Computed values

| Formula | Space group | Case | Functional | Remark | Result |
|---|---|---|---|---|---|
| Bi₃Pd₄MgSr₂ | P4̄m2 | - | r²SCAN+rVV10 | - | formation energy per atom -0.66 eV/atom |
| ZnMg₄Ba | Pmma | - | r2SCAN meta-GGA | - | main component V_zz of the EFG tensor at Ba 5.35 ×10²¹ V/m²; asymmetry parameter of the electric field gradient at Ba 0.08; magnitude of the Ba quadrupole coupling constant 30.5 MHz; highest zero-field quadrupole resonance frequency of the Ba nuclei 15.3 MHz; main component V_zz of the EFG tensor at Zn -2.08 ×10²¹ V/m²; asymmetry parameter of the electric field gradient at Zn 0.90 |
| AuCoCa₂N | P4/mmm | - | r2SCAN meta-GGA | - | main component V_zz of the EFG tensor at N -2.47 ×10²¹ V/m²; asymmetry parameter of the electric field gradient at N 0.00; magnitude of the N quadrupole coupling constant 1.22 MHz; highest zero-field quadrupole resonance frequency of the N nuclei 0.917 MHz |
| V₀.₆₂₅Sn₀.₃₇₅O₂ | Cmmm | randomly mixed alloy | r²SCAN+U | The cell didn't keep the structure that is given, since the atoms of one kind of site moved 0.21 Å together, so its values are those of a distorted form | average V–O bond length 1.95 Å; average Sn–O bond length 2.04 Å |
| SnMg₂SiN₄ | I4̄2m | valence-band holes | r²SCAN+SOC | - | maximum power factor per unit relaxation time (PF/τ) at 300 K 12 ×10¹⁰ W/(m K² s); maximum power factor per unit relaxation time (PF/τ) at 600 K 22 ×10¹⁰ W/(m K² s); maximum power factor per unit relaxation time (PF/τ) at 900 K 31 ×10¹⁰ W/(m K² s) |
| GaSr₂SbSe₅ | Cmc2₁ | - | r²SCAN+rVV10 | - | energy above the ground-state hull 9 meV atom⁻¹; energy of cohesion 3.93 eV/atom; theoretical density 5.25 g/cm³; E_form (SOC) -1.349 eV/atom |
| TiZrN₂ | C2/m | - | HISS | - | calculated energy gap 0.00 eV |
| ZrHf₃Cl₈ | R3m | - | PET-OMat-S+D3(BJ) (machine-learned potential) | - | formation energy per atom -1.86 eV/atom |
| CrNa₂O₄(100) surface | I4̄2m | 8.3 Å thick | HSE12s | doubtful: it includes the strain energy of another functional's geometry | γ_surf 0.30 J/m² |
| NbTa₁₀ | C2/m | - | HSE06 hybrid DFT | - | calculated energy gap 0.00 eV |
| Y₂H₂Br₃Cl | P3m1 | - | r²SCAN+rVV10 | - | energy above the ground-state hull 1 meV atom⁻¹; energy of cohesion 4.23 eV/atom; theoretical density 4.41 g/cm³ |
| Ba3ScRhO6 | R-3c | at 600 K | r2SCAN meta-GGA | - | median group speed of heat-carrying modes in the direction of poorest heat conduction 2.0 km/s; median relaxation time τ of the heat carriers in the most thermally resistive direction 6.9 ps |